B2 nickel monoaluminide [No. 221] by fully quasi-harmonic phonons in HSE06 (with r2SCAN's k-mesh correction) → mean linear thermal expansion at 300 K in the full quasi-harmonic approximation by HSE06 13.1 10⁻⁶/K; vs measured: linear thermal expansion coefficient = 15.1 10⁻⁶/K (B2 (CsCl type))